DFT results

Task: estimate the r²SCAN+rVV10 result for Tl2Pb(SeO4)2 (#166) (remark: has imaginary modes).
Answer: phonon ω_min (imaginary modes negative) -34 cm^-1, frequency of the highest phonon mode 901 cm^-1 and highest longitudinal-optic mode frequency at the Brillouin zone centre 901 cm^-1

Q: What does DFT-r2SCAN give for thortveitite-type dicalcium diarsenate (remark: has imaginary modes)?
A: The phonon ω_min (imaginary modes negative) is -78 cm^-1, the frequency of the highest phonon mode is 981 cm^-1 and the highest longitudinal-optic mode frequency at the Brillouin zone centre is 981 cm^-1.